{"compound": "InVI3", "space_group": "Cmcm", "system": "(010) face, against: Si", "method": "HSE06, as a correction to r²SCAN+rVV10", "surface ionization energy I from DFT-HSE06 [eV]": 5.14, "surface EA (HSE06) [eV]": 2.53}
{"compound": "AgNb3F18", "space_group": "R-3", "system": "(0001) face", "method": "HSE06, as a correction to r²SCAN+rVV10", "surface ionization energy I from DFT-HSE06 [eV]": 11.39, "electron affinity χ of the lowest-energy surface calculated with HSE06 [eV]": 8.46}
{"compound": "Cs2NaVO4", "space_group": "P21/m", "system": "(10-1) surface", "method": "HSE06, as a correction to r²SCAN", "surface ionization energy I from DFT-HSE06 [eV]": 5.03, "surface EA (HSE06) [eV]": -0.54}